Compound; Symmetry; Functional; Bulk elastic modulus [GPa]
Mn2GeS4; No. 121; GGA-PBEsol; 31
Zn2PBr; No. 122; r²SCAN; 47